Formula & Space group & System & Functional & Remark & Result \\
\hline
tetragonal Fe1 Ni1 V2 & P4/mmm & - & r2SCAN & - & states at the Fermi level 1.01 per eV per atom \\
tetragonal Al4 Ca2 Pt3 Rh1 & P-4m2 & - & r2SCAN & - & interband ε2 (0.5 eV) 73; interband ε2 (0.75 eV) 66; interband ε2 (1 eV) 42; interband ε2 (1.25 eV) 31; interband ε2 (1.5 eV) 28; interband ε2 (2 eV) 14 \\
tetragonal Ge1 Ti1 V1 & I4/mmm & - & r2SCAN & - & field gradient Vzz (Ti) -2.73 ×10²¹ V/m²; field gradient's asymmetry (Ti) 0.00; quadrupole coupling size (Ti) 16.3 MHz; highest NQR line (Ti) 3.49 MHz; field gradient Vzz (V) -1.42 ×10²¹ V/m²; field gradient's asymmetry (V) 0.06 \\
trigonal Ca1 Ir1 O6 Rh1 & P-31c & - & r2SCAN shifted to the HSE06 gap & - & computed onset above band gap 0.03 eV; onset of direct absorption at 10 per μm 0.89 eV; direct absorption at 589 nm 45 per μm; efficiency of an ideal solar cell 0.5 μm thick by direct absorption 27.1 % \\
ferroelectric RDP (RbH$_{2}$PO$_{4}$) & - & calculated at 300 K & r2SCAN & - & median free path (heat carriers) 8.7 nm; median speed (heat carriers) 2.2 km/s; median lifetime (heat carriers) 3.4 ps \\
tetragonal Al2 Fe2 Ir1 Rh1 Ti2 & P-4m2 & 193Ir Mössbauer spectrum & r2SCAN & - & isomer shift against Ir metal (Ir) 1.02 mm/s \\
tetragonal Ag2 Al1 In1 Te4 & I-4 & - & r2SCAN+rVV10 & - & volume 31.8 Å³/atom \\
orthorhombic Cu2 Pd1 Pt1 & Cmmm & - & r2SCAN & - & electrons per atom (filled shells, Pd 4d) 9.5; band centre from the Fermi level (filled shells, Pd 4d) -2.53 eV; electrons per atom (filled shells, Pt 5d) 9.2; band centre from the Fermi level (filled shells, Pt 5d) -3.01 eV; electrons per atom (filled shells, Cu 3d) 9.7; band centre from the Fermi level (filled shells, Cu 3d) -2.23 eV \\
tetragonal Nb4 Ni4 P4 V1 & I4/m & - & r2SCAN & - & shear modulus 120 GPa; Young's modulus 306 GPa; Poisson ratio 0.28; density 7.70 g/cm³; hydrostatic bulk modulus 230 GPa; universal anisotropy index 0.08 \\
cubic double perovskite Sr$_{2}$AlNbO$_{6}$ & - & -0.8% [110] uniaxial strain & PBEsol & - & lowest optical phonon at the zone centre (negative if imaginary) -58.73 cm⁻¹; mean electronic relative permittivity 4.640; long-wavelength refractive index (mean over directions) 2.154 \\
hexagonal In1 Pt1 U1(10-10) surface & P-62m & d$_{slab}$ = 18.9 Å & LDA & doubtful: it includes the strain energy of another functional's geometry & surface energy 1.71 J/m2 \\
monoclinic Ag5 Au5 Zn2 & C2/m & - & r2SCAN & - & mean interband ε2 from 800 to 2500 nm 33 \\